Computed values

Gd2KRbS2Se2 in P2/m, 1 + 1 superlattice / DFT-PBEsol / formation energy from the elements: -1.8 eV atom⁻¹